| formula | symmetry | theory | result |
|---|---|---|---|
| Cs2TlAlH6 | #225 | G0W0 with the Bethe-Salpeter equation (from r2SCAN) | lowest direct exciton energy (G0W0+BSE) 3.22 eV; calculated exciton binding energy included in the optical gap 0.20 eV |
| Ga5Al7O18 | #1 | G0W0 with the Wannier-Mott model (from r2SCAN) | lowest direct exciton energy (G0W0+BSE) 7.18 eV |